Calculations on Nd3OZn [Cmcm] with r2SCAN yield a r2SCAN square-wire resistivity ρ (w = 8 nm, T = 300 K, any SOC correction included) of 98.5 uOhm cm, a r2SCAN Drude scattering time τ of electrons at room temperature, including any SOC correction of 7.0 fs, a r2SCAN Ziman electron-phonon resistivity at 77 K, SOC-corrected where applicable of 18.23 uOhm cm, a ħω_p (r2SCAN, incl. any SOC correction) of 2.76 eV, a phonon-limited TCR at room temperature (r2SCAN, including any SOC correction) of 0.349 % per K and an electrical resistivity anisotropy ratio (max/min) of 1.20.
With r2SCAN, we obtain for CaPdZn [Pnma] a r2SCAN square-wire resistivity ρ (w = 8 nm, T = 300 K, any SOC correction included) of 17.7 uOhm cm, a r2SCAN Drude scattering time τ of electrons at room temperature, including any SOC correction of 18.3 fs, a r2SCAN Ziman electron-phonon resistivity at 77 K, SOC-corrected where applicable of 2.10 uOhm cm, an intraband plasma energy at the r2SCAN level of 4.91 eV, a phonon-limited TCR at room temperature (r2SCAN, including any SOC correction) of 0.350 % per K and a r2SCAN electrical resistivity anisotropy ratio (max/min, including any SOC correction) of 1.70.
With r2SCAN, we obtain for Ga2GeNi3 [P-6m2] (spin-orbit: if heavy) a r2SCAN square-wire resistivity ρ (w = 8 nm, T = 300 K, any SOC correction included) of 7.7 uOhm cm.
With r2SCAN, we obtain for Si3Zr2 [Pmmn] (spin-orbit: if heavy) a r2SCAN square-wire resistivity ρ (w = 8 nm, T = 300 K, any SOC correction included) of 34.5 uOhm cm.